{"compound": "GeSi3", "space_group": "Cc", "system": "-3% uniaxial strain along [100]", "method": "PET-OMat-S (machine-learned potential)", "strain energy per atom [meV atom⁻¹]": 6.367, "uniaxial tensile stress (negative in compression) [GPa]": -3.554}
{"compound": "V4ZrC4", "space_group": "I4/m", "method": "PBEsol", "heat of formation [eV per atom]": -0.62}